Calculated properties

When n-type carriers in orthorhombic Mg2 O4 Pd1 in Cmmm is calculated with r2SCAN+SOC, the (S²σ/τ)_max at T = 300 K is 19 ×10¹⁰ W/(m K² s), the (S²σ/τ)_max at T = 600 K is 47 ×10¹⁰ W/(m K² s) and the (S²σ/τ)_max at T = 900 K is 66 ×10¹⁰ W/(m K² s).
When monoclinic In9 Sr1 Zn3 in C2/m is calculated with r2SCAN, the shortest Zn–In distance is 2.79 Å, the d$_{NN}$(Zn–Zn) is 2.79 Å and the shortest Sr–In distance is 3.64 Å.
When PdPt9Ga2 in P4/mmm is calculated with r2SCAN, the density of states at the Fermi level with spin-orbit coupling is 0.86 per eV per atom.
We ran r2SCAN+rVV10 on triclinic Cl6 Cs1 H1 Pu1 in P1 and found that its magnetic moment per atom is 0.4 Bohr magnetons per atom.